Computed values

1. NbSSe [P-6m2]: PBE+D3(BJ) cell volume (6 atoms) 119.1 Å³